Calculated properties

We ran r²SCAN+rVV10 on Ba2SrCaSe4 (space group P2/m) and found that its electron effective mass along [10−1] is 0.39 m₀, its electron effective mass along [101] is 0.48 m₀ and its m$_e$*[010] is 0.48 m₀.